Computed values

At the r²SCAN level, OsB (osmium monoboride) in #139 shows a magnetic moment of 0.00 μB per formula unit.

At the HSE06 level, CoAg2GeSe4 in #31 (remark: not the ground state) shows a magnetic moment per formula unit of 3.00 μB.

According to r²SCAN, Fe2Tm3Ge3 in #63 (remark: 4f moments left out) has a total spin moment per formula unit of 0.36 μB.

At the r²SCAN level, PbHfF6 in Fm-3m shows a total spin moment of 0.00 μB/formula unit.

According to r2SCAN+rVV10, ZnBiLaO4 in #14 has a total spin moment per formula unit of 0.00 μB.

According to r²SCAN, Na4AgAu in P4/mcc has a total spin moment per formula unit of 0.00 μB.

According to PBEsol, FeB-type manganese monoboride in #62 has a magnetic moment of 1.74 μB/formula unit.

According to r2SCAN+U, PdCoAgCl6 in #8 (remark: the magnetic order is undecided) has a net moment per formula unit of 4.00 μB.

According to r²SCAN, Pd9MnSc2 in #123 has a net moment per formula unit of 0.00 μB.

At the r²SCAN level, Ni2ZrGe in Pnma shows a magnetic moment of 0.00 μB/formula unit.

At the r²SCAN level, PtNi4Co in #65 shows a total magnetic moment per formula unit of 5.50 μB.

According to r²SCAN, V2NaF6 in #136 has a magnetic moment of 5.00 μB per formula unit.

According to r²SCAN, AlBeRe3Si4 in #107 has a net moment of 0.00 μB/formula unit.

According to r²SCAN, GaTlRb2Te4 in #15 has a total magnetic moment per formula unit of 0.00 μB.

At the r²SCAN level, Nb8Li3Na5O24 in #6 shows a total magnetization of 0.00 μB per formula unit.

At the r²SCAN level, HfRhAg3O5 in #157 shows a total magnetic moment of 0.00 μB per formula unit.

At the r2SCAN+rVV10 level, Lu3O3SCl in #166 shows a net magnetic moment of 0.00 μB per formula unit.

According to r²SCAN, Zr12Ta5C16O2 in P-3m1 has a magnetic moment of 0.00 μB/formula unit.

At the r²SCAN level, WBaON2 in #156 shows a magnetic moment of 0.00 μB/formula unit.

According to r²SCAN, Co2RhSi in F-43m has a total magnetic moment per formula unit of 3.3 μB.

At the PBE level, BaNi2(PO4)2 in R-3 shows a net moment of 0.00 μB/formula unit.

According to PBEsol, Fr2MoAgI6 in Fm-3m (remark: another spin order may be lower) has a magnetic moment of 3.0 μB/formula unit.

According to r²SCAN, In3ScO3 in #147 has a magnetic moment of 0.00 μB per formula unit.

According to r²SCAN, Fe3Co2In3 in R3m has a net moment of 10.53 μB/formula unit.

According to r2SCAN+rVV10, HfAlCoTe3 in #164 has a net magnetic moment of 0.00 μB/formula unit.

At the r2SCAN+rVV10 level, PdNaCs2Cl6 in #123 shows a magnetic moment of 0.00 μB per formula unit.

According to r2SCAN+U, FeSbO4 (iron(III) antimonate) in #35 (remark: the magnetic order is undecided) has a total magnetic moment of 1.67 μB per formula unit.

According to r²SCAN, Co2CuGe2 in #51 has a net moment of 0.81 μB/formula unit.

At the r²SCAN level, AuSnSb in P63/mmc shows a magnetic moment of 0.00 μB/formula unit.

According to r2SCAN+rVV10, CaLaSi4 in I-4m2 has a magnetic moment per formula unit of 0.00 μB.

At the PBEsol+SOC level, U2NiZnSn2 in P-6m2 (remark: another spin order may be lower) shows a magnetic moment per formula unit of 4.10 μB.

According to PBEsol, Ni3CoCr in #8 (remark: another spin order may be lower) has a total magnetic moment of 1.31 μB/formula unit.